Computed values

Formula, Space group, Method, Largest spin moment within a sphere without 4f moments [μB], Best other order less best altermagnet [meV per magnetic atom]
TbCoC, No. 131, r2SCAN meta-GGA, 1.34, -140